Calculated properties

crystal & space group & case & method & result \\
\hline
ScNi₄Cd & F4̄3m & Fe-on-Ni substitution (Fe_Ni), site fraction 1/16 & DFT (r2SCAN) & N(E) within ~0.4 eV of E_F 0.680 states/eV per atom; spin polarization around the Fermi energy -20.59 %; total spin magnetic moment of the cell 4.946 Bohr magnetons; maximum spin magnetic moment on a single atom 2.912 Bohr magnetons \\
Mn₃O₄F₂ & C2/m & - & r2SCAN+U & bulk elastic modulus 188 GPa \\
Sr₂CdSb₂ & Cmc2₁ & uniaxially strained by +0.5% along [001] & PET-MAD-S 1.6 (machine-learned potential) & lowest zone-centre optic mode frequency (negative when imaginary) 50.25 cm^-1 \\
Sc₂RuAg₃ & P4/mmm & - & DFT (r2SCAN) & electric field gradient (EFG) V_zz at scandium nuclei 1.18 ×10²¹ V/m²; asymmetry parameter η of the Sc EFG tensor 0.00; magnitude of C_Q(Sc) 6.29 MHz; highest Sc NQR frequency 1.35 MHz; electric field gradient (EFG) V_zz at ruthenium nuclei 4.82 ×10²¹ V/m²; asymmetry parameter η of the Ru EFG tensor 0.00 \\
BiNiIO₆ & P3̄1c & - & DFT (r2SCAN) & effective mass of electrons 0.91 m_0 \\
Mg₂NiS₄ & Imma & - & MACE-MPA-0 (machine-learned potential) & enthalpy of formation -0.71 eV/atom \\
BaSrZn2Ga2 & P-3m1 & - & DFT (r2SCAN) & net spin moment 0.00 μ_B/atom \\
monoclinic Ga₂O₃ & - & Fe-on-Ga substitution (Fe_Ga), Wyckoff position 4i (0.34, 0, 0.19) & hybrid DFT (HSE06) & ZPL energy for hole capture by the -1 charge state 3.66 eV; Franck–Condon shift for hole capture at charge -1 0.99 eV; average phonon energy ⟨ħω⟩ for hole trapping at a defect of charge -1 71 meV; lower bound on the Huang–Rhys factor S for hole capture in charge state -1 13.9; classical barrier height E_b for nonradiative h⁺ capture at q = -1 1.79 eV; luminescence band maximum for radiative capture of a hole by the defect with charge -1 2.67 eV \\
YNi2Al3 & Cmcm & - & DFT (r2SCAN) & average volume per atom 15.9 Å³/atom \\
LaY₃O₄Br₂I₂ & I4mm & - & HSE06+D3(BJ) & reciprocal of the direction-averaged inverse hole effective mass 0.789 m_0; isotropic shear modulus μ (Hill approximation) 30.79 GPa; E_Hill 74.71 GPa; maximum phonon frequency at Γ (simulation cell) 603.5 cm^-1; mixing enthalpy with respect to P4mm Y₂O₂BrI and P4mm La₂O₂BrI 5.795 meV/atom; isotropic Poisson ratio (VRH) 0.213 \\
double perovskite NiMnSc₂O₆ & - & - & r2SCAN+U & shear modulus μ 95 GPa; Young's modulus E 246 GPa \\
BiSbTe₂S & R3m & - & r2SCAN+rVV10 and r2SCAN & 11 component of the elastic stiffness tensor in Voigt notation 82.5 GPa; 12 component of the elastic stiffness tensor in Voigt notation 21.1 GPa; 13 component of the elastic stiffness tensor in Voigt notation 17.4 GPa; 33 component of the elastic stiffness tensor in Voigt notation 32.3 GPa; 44 component of the elastic stiffness tensor in Voigt notation 14.8 GPa; 14 component of the elastic stiffness tensor in Voigt notation -7.7 GPa \\
Y₄SbPTe₂ & P2/m & - & r2SCAN+rVV10 & hyperbolic bandwidth 0.00 eV; mean imaginary dielectric constant ε₂ due to interband transitions at wavelengths of 800 to 2500 nm 6.0 \\
C11H11NO5Zn & P-1 & - & r2SCAN+rVV10 & shear modulus μ 7.9 GPa; Young's modulus E 20.6 GPa; lateral contraction ratio ν 0.30; crystallographic density D_x 1.76 g/cm^3; modulus of hydrostatic compression 12.5 GPa; universal anisotropy index A^U 19 \\
CuAl & P2₁/m & - & DFT (r2SCAN) & intraband plasma frequency Ω_p 6.2 eV; square root of the mean-square Fermi velocity 0.97 ×10⁶ m/s; N(E_F) for both spins 0.21 per eV per atom; electron–phonon coupling constant λ 0.23; electron–phonon transport coupling constant λ_tr 0.23; median phonon energy weighted by α_tr²F(ω)/ω 19 meV \\
Lu₂Ti₂O₇ & C2/m & - & DFT (r2SCAN) & square root of the a-axis mean-square displacement of O at 298 K 0.091 Å; root-mean-square displacement of oxygen atoms along b at 298 K 0.108 Å; root mean square atomic displacement (O, ∥ c, 298 K) 0.102 Å \\